Computed values

With r2SCAN+U, we obtain for FeNiAc2O6 in R-3 a total magnetic moment per formula unit of 6.0 Bohr magnetons.
With r2SCAN+rVV10, we obtain for HfPtTeSe6 in P3m1 a total magnetic moment per formula unit of 0.00 Bohr magnetons.
Calculations on VPbSSe3 in P3m1 with r2SCAN+rVV10 (remark: another spin order may be lower) yield a total magnetic moment per formula unit of 1.16 Bohr magnetons.
With HSE06, we obtain for Zn3Cs2S4 in Ibam a total magnetic moment per formula unit of 0.00 Bohr magnetons.